DFT results

Crystal	Space group	Case	Method	Maximum principal long-wavelength index of refraction	Oscillator energy in the single-oscillator model of refractive index dispersion [eV]
Bi(N3)3	P-1	-	r2SCAN+rVV10 with the gap of HSE06, with independent particles	2.45	5.8
rhombohedral BiAlO3	-	gap: HSE06	r2SCAN with the gap of HSE06, with independent particles	2.30	7.6
NaSi2N3	Cmc21	gap: G0W0	r2SCAN+rVV10 with the gap of G0W0@r2SCAN, with independent particles	1.91	11.3